Compound & Space group & Method & Formation energy from the elements [eV atom⁻¹] \\
\hline
MoFeAl$_2$ & P4/mmm & r²SCAN & -0.16 \\
Mg2MnSnO6 & Ibca & r2SCAN+U+rVV10 & -2.35 \\